Computed values

Ir3Sm5 (space group P4/ncc, #130)
functional: r²SCAN
Fermi velocity: 1.88 10⁵ m/s